Calculated properties

## BaMn2As2 in I4/mmm, #139, based on the r2SCAN crystal structure
G0W0 from r2SCAN results
calculated smallest direct gap: 0.92 eV

## hexagonal WC(10-11) with a hexagonal VB2(10-11) overlayer
r2SCAN+rVV10 results
work of separation W_sep: 6.22 J/m2
minimum atom–atom distance between film and substrate: 2.22 Å
Φ(VB2) − Φ(WC): 0.55 eV

## SrCa7Mn7TiO23 in P1, #1
r2SCAN+U results
elastic stiffness constant C24: 1.4 GPa
elastic stiffness constant C25: 1.2 GPa
elastic stiffness constant C26: 1.0 GPa
elastic stiffness constant C34: -0.6 GPa
elastic stiffness constant C35: 0.8 GPa
elastic stiffness constant C36: -10.9 GPa

## NaCu3ZrSe2S2 in Cmm2, #35
DFT-PBEsol results
directionally averaged hole effective mass (harmonic mean): 0.731 mₑ
median energy of optical transitions: 4.463 eV

## Ca2ScHfSb4 in P2/m, #10
r2SCAN+rVV10 results
electronic DOS at the Fermi energy: 0.26 per eV per atom

## Fe2Co3Ge in P-3m1, #164
DFT (r2SCAN) results
net magnetic moment μ: 1.8 μB per atom

## ordered Sn0.5Ge0.4Si0.1 in R3m, #160
MACE-MPA-0 (machine-learned potential) results
atomic volume: 29 Å3/atom

## MnPtS2 in R-3m, #166, antiferromagnetic order between adjacent (0001) planes
DFT-PBEsol results
N(E) within ~0.4 eV of EF: 0.550 states/eV per atom
maximum atom-resolved spin moment: 1.848 μB
E − EFM (FM-initialized reference): 20.39 meV per Mn atom

## IrSbSe4 in C2/m
r2SCAN+rVV10 and r2SCAN results
dimensionless Fröhlich hole–phonon coupling constant: 0.473
Eb (hole polaron): 9.2 meV
hole effective mass including the polaron correction: 0.58 mₑ
average energy of the polar longitudinal-optic modes: 19 meV

## Ba2AgSn7 in P-4m2, #115
DFT (r2SCAN) results
mean net atomic charge of Ba from Bader analysis: 1.32 e
mean net atomic charge of Ag from Bader analysis: -0.42 e
mean net atomic charge of Sn from Bader analysis: -0.32 e

## Ti3MoSi2 in Fmm2, #42
PET-MAD-S 1.6 (machine-learned potential) results
formation energy: -0.7 eV per atom

## Bi5O7(NO3) in P21/c, #14, Li interstitial (Li_i), in equilibrium with the competing phases the host would decompose into
r2SCAN with HSE06 band edges results
remark: further charges may be stable
energy of formation for net charge +1 with the electron chemical potential at the VBM: -0.80 eV